PtSiS [Pca21] / r2SCAN+SOC / intrinsic electrical conductivity in the a direction divided by the relaxation time at 900 K 0.0018 ×10¹⁸ per Ω m s / intrinsic b-axis conductivity normalised by the relaxation time τ at 900 K 0.0015 ×10¹⁸ per Ω m s / undoped electrical conductivity over relaxation time along the c axis at 900 K 0.0019 ×10¹⁸ per Ω m s
monoclinic Zr2TiSe6 [C2/m] / HSE06+SOC / relaxation-time-normalized conductivity at 300 K (undoped, third-highest principal value) 0.00010 ×10¹⁸ per Ω m s / relaxation-time-normalized conductivity at 600 K (undoped, third-highest principal value) 0.038 ×10¹⁸ per Ω m s / relaxation-time-normalized conductivity at 900 K (undoped, third-highest principal value) 0.37 ×10¹⁸ per Ω m s